Simulation summary

Mg2Pd3Zn (space group P4/mmm, #123) was studied in r²SCAN, where its near-Fermi-level density of states (DOS, window half-width ≈ 0.2 eV) equals 0.270 states/eV per atom.
Within HSE06, a (100)-oriented film of CaFeNiAs2 (approximately 8 Å thick, with Bi on the outermost As sites) is found to have a near-Fermi-level density of states (DOS, window half-width ≈ 0.2 eV) of 0.268 states/eV per atom, a degree of spin polarisation around EF of 2.68 % and a highest spin moment of any atom of 3.031 μB.